Calculated properties

According to r2SCAN+rVV10 shifted to the HSE06 gap, C3H4BN2Cl3 [P-1] has a n_∞ of 1.71, an ε_inf of 2.92, a real refractive index (589 nm) of 1.73, a long-wavelength Δn of 0.159, a birefringence at a wavelength of 589 nm of 0.171 and a V-number of 43.
At the r2SCAN+rVV10 level, BiBr4O4Sb3 [Amm2] shows an exfoliation energy normalised by in-plane area of 19.3 meV/Å^2, a monolayer ionization potential of 6.948 eV, a net sheet magnetisation of a free-standing layer of 0 μB per nm², a calculated monolayer E_g,dir − E_g of 0.04 eV and a calculated band gap increase from bulk to freestanding monolayer of 0.23 eV.
At the r2SCAN+SOC level, holes in SrCl2·2H2O [C2/c] shows a maximum power factor divided by relaxation time at 300 K of 11 ×10¹⁰ W/(m K² s), a maximum power factor divided by relaxation time at 600 K of 18 ×10¹⁰ W/(m K² s) and a maximum power factor divided by relaxation time at 900 K of 20 ×10¹⁰ W/(m K² s).
According to DFT-r2SCAN, La2O3 [R-3] has a hole effective mass m_h* in the (001) plane of 1.8 mₑ and an effective hole mass along the crystallographic c axis of 5.9 mₑ.
At the DFT-PBEsol level, Ge3Pb [R3m] (on the lattice of SnGe3) shows a lowest zone-centre optic mode frequency (negative when imaginary) of 21.99 cm-1.
At the DFT-r2SCAN level, Bi2CaO6 [P4_2/mnm] shows an average QTAIM atomic volume of Ca of 11.3 Å^3, an average QTAIM atomic volume of Bi of 13.0 Å^3 and an average QTAIM atomic volume of O of 14.9 Å^3.
At the DFT-HSE06 level, langasite-type BTGS shows a formation energy of -2.78 eV/atom.
At the DFT-r2SCAN level, CuPt-type In0.5Ga0.5P shows a hull distance of 42 meV/atom, an atomization energy per atom of 3.41 eV/atom and a ρ of 4.45 g cm⁻³.
According to DFT-r2SCAN, Ag3LiO2 [Amm2] has a ρ of 7.239 g cm⁻³, a nearest-neighbor distance averaged over all atoms of 2.016 Å, a cell length a of 3.082 Å, a b of 7.808 Å, a c-axis length of 6.911 Å and an avg. distance from Li to its 3 NNs of 1.854 Å. Measurements on Ag3LiO2 (Ibam) find a density of 7.04 g/cm³.
According to DFT-r2SCAN, In2Pt9Zr [P4/mmm] has a CIE L* of 84, a CIELAB a* of -1, a CIELAB b* of 0.00 and a C* value in CIELAB color space of 1.
According to DFT-HSE06, the PtZn3 (100) surface [I4/mmm] (5.7 Å film) has a work function of 4.29 eV.
According to DFT-PBEsol, Sn2Ge3Si3 [Amm2] has a θ_D^el of 344.9 K.
According to r2SCAN+SOC, AuGeY [P6_3mc] (remark: The undoped crystal's own electrons and holes change the coefficient by 10 μV/K or more up to 10²⁰ per cm³ at 300 K, up to 10²⁰ at 600 K and up to 10²⁰ at 900 K, and the second set's often at heavier doping and lower temperature too. Those values, of which some even have their sign reversed, hang on the overlap, and on giving electrons and holes the same relaxation time. r2SCAN can close a real gap. HSE06 gives these bands no gap) has an intrinsic Seebeck coefficient along the a axis at 300 K of -25 μV/K, an intrinsic Seebeck coefficient along the a axis at 600 K of -10 μV/K, an intrinsic Seebeck coefficient along the a axis at 900 K of 3 μV/K, an undoped thermopower at 300 K with ∇T along c of -44 μV/K, an undoped thermopower at 600 K with ∇T along c of -48 μV/K and an undoped thermopower at 900 K with ∇T along c of -38 μV/K.
At the r2SCAN+rVV10 level, Mo2O8PbSr [I-4] shows a formation energy of -2.40 eV/atom.
At the r2SCAN+rVV10 level, Br12CaCd3Cs4 [Im-3m] shows a distance between the nearest cadmium and bromine atoms of 2.72 Å, a distance between the nearest calcium and bromine atoms of 2.82 Å and a distance between the nearest cesium and bromine atoms of 3.91 Å.
At the HSE06+SOC level, holes in BaIr4S8 [C2/m] shows a thermopower at 600 K for a doping level of 1e+18 cm⁻³ of 719 μV/K, a thermopower at 600 K for a doping level of 1e+19 cm⁻³ of 521 μV/K, a thermopower at 600 K for a doping level of 1e+20 cm⁻³ of 326 μV/K and a thermopower at 600 K for a doping level of 1e+21 cm⁻³ of 146 μV/K.